DFT results

According to PBE+D3(BJ), a free-standing 2D crystal of beta-gallium(II) selenide (space group P63/mmc, #194) (4L) has an energy of cleavage of 0.30 J m⁻².